Computed values

Q: What does HSE06 hybrid DFT give for Sr4NbVO8 [Cmmm]?
A: The maximum absolute site-projected moment within V spheres is 1.47 μB.

Task: estimate the HSE06 hybrid DFT result for BiP4O12 [C2/c].
Answer: maximum absolute site-projected moment within Bi spheres 0.15 μB

Task: estimate the HSE06 hybrid DFT result for Ra2La4CuPtO10 [Cmmm].
Answer: maximum absolute site-projected moment within Cu spheres 0.68 μB

Q: What does HSE06 hybrid DFT give for ordered ScI0.5Br1.5 [C2/m]?
A: The maximum absolute site-projected moment within Sc spheres is 0.57 μB.